Within PET-OMAD-S (machine-learned potential), Zr2Al3C4 (P63/mmc) is found to have a unit cell volume of 213.3 Å³, a number of formula units Z of 2 and a volume per atom of 11.85 Å³. PdInSn (P63mc) was studied in r²SCAN, where its unit-cell volume (6 atoms) equals 134.1 Å³ and its volume per atom equals 22.35 Å³. Within r²SCAN, monoclinic strontium europium hafnium oxide (Sr3EuHf4O12) (Pm, no. 6) is found to have a cell volume V of 272.4 Å³, a number of atoms in the cell of 20 and a volume per atom of 13.62 Å³. Within HSE06, AlB2-type ZrB2 (P6/mmm, no. 191) is found to have a volume of the unit cell (3 atoms) of 30.46 Å³. Within MS2, ThSi2 (P6/mmm) is found to have a conventional cell volume of 59.46 Å³, a number of atoms in the cell of 3 and a volume per atom of 19.82 Å³. Within PBE+D3(BJ), Au2AgIn (P-6m2) is found to have a unit-cell volume (4 atoms) of 85.93 Å³ and a volume per atom of 21.48 Å³. tetragonal sodium copper titanium nitride (NaCuTiN2) (P-4m2, no. 115) was studied in PBE, where its unit cell volume (Z = 1) equals 71.13 Å³. Within PBEsol, cubic Sc-Al-Rh compound ScAlRh2 (Fm-3m, no. 225) is found to have a unit-cell volume (16 atoms) of 232.9 Å³. Within PBE, trigonal niobium titanium nitride (Nb5TiN6) (P-3m1, no. 164) is found to have a unit cell volume (12 atoms) of 127.1 Å³. Within r²SCAN+rVV10, SnZn4SSe4 (R3m) is found to have a cell volume (hexagonal axes) of 586.5 Å³ and a number of formula units Z of 3. Within PET-OMat-S (machine-learned potential), tetragonal W-Co-Ga compound WCo4Ga3 (P4/mmm, no. 123) is found to have a volume of the conventional unit cell (8 atoms) of 97.89 Å³. rhombohedral Al2(CN2)3 (R-3c, no. 167) was studied in r²SCAN+rVV10, where its volume of the unit cell (hexagonal axes) equals 693.7 Å³ and its number of atoms in the cell equals 66. hexagonal PtPb was studied in PBEsol, where its conventional cell volume equals 87.78 Å³ and its number of atoms in the cell equals 4. Within SCAN, KSrHgSb (P-43m) is found to have a unit cell volume (Z = 4) of 537.9 Å³. trigonal MgSi10C10 (P3m1, no. 156) was studied in HSE06, where its unit cell volume equals 225.5 Å³ and its number of formula units Z equals 1. rhombohedral barium tin oxide (Ba4SnO6) (R-3c, no. 167) was studied in r²SCAN, where its unit cell volume (hexagonal axes) equals 1196 Å³ and its number of atoms in the cell equals 66. tetragonal Rb2MgI2Cl2 (I4/mmm, no. 139) was studied in LDA, where its unit cell volume (14 atoms) equals 519.8 Å³. Within r²SCAN, monoclinic Cu2Ga2TeSe3 (C2, no. 5) is found to have a volume of the conventional unit cell of 370.5 Å³ and a number of formula units Z of 2. hexagonal B3V3N8 (P-6, no. 174) was studied in r²SCAN, where its conventional cell volume (Z = 1) equals 135.6 Å³. triclinic BaGa3SbO5 (P-1, no. 2) was studied in r²SCAN, where its volume of the unit cell equals 695.6 Å³, its number of formula units Z equals 4 and its volume per atom equals 17.39 Å³. monoclinic gallium sulfide (Ga3S4) (P21/c, no. 14) was studied in r²SCAN+rVV10, where its unit cell volume equals 635.9 Å³ and its number of formula units Z equals 4. Within r²SCAN, AgMnSe2 (I-42d) (remark: not the ground state) is found to have a volume of the unit cell (16 atoms) of 400.7 Å³. Within PET-OMAD-S (machine-learned potential), orthorhombic tungsten vanadium oxide (WVO4) (Cmmm, no. 65) is found to have a volume of the unit cell of 123.2 Å³ and a number of atoms in the cell of 12. tetragonal AgZnCdAlS4 (I-4, no. 82) was studied in r²SCAN-L, where its unit cell volume (16 atoms) equals 349.3 Å³. Within r²SCAN+U+rVV10, alpha-VO(SO4) is found to have a cell volume V of 153.7 Å³ and a number of atoms in the cell of 14. rhombohedral COS (R3m, no. 160) was studied in optB88-vdW, where its cell volume (hexagonal axes, 9 atoms) equals 182.5 Å³. Within r²SCAN+rVV10, orthorhombic Ra3SiO (Pnma, no. 62) is found to have a unit cell volume of 669.4 Å³ and a number of atoms in the cell of 20. Within PET-OMat-S (machine-learned potential), HfAgGe (I4/mmm) is found to have a unit cell volume (Z = 4) of 220.5 Å³. Within mBEEF, Hg3HfTi2N6 (C2/m) is found to have a cell volume V of 329.1 Å³ and a number of formula units Z of 2. Within SevenNet-0 (machine-learned potential), trigonal potassium lithium niobium selenide (KLiNb2Se4) (P-3m1, no. 164) is found to have a volume of the unit cell (8 atoms) of 167.0 Å³. Within MACE-MPA-0 (machine-learned potential), monoclinic Cr-Ru-Pt compound CrRu2Pt6 (C2/m, no. 12) (remark: not the ground state) is found to have a volume of the unit cell (18 atoms) of 267.7 Å³. cubic rubidium sodium phosphide (RbNa2P) (Fm-3m, no. 225) was studied in PBEsol, where its cell volume equals 391.7 Å³ and its number of formula units Z equals 4.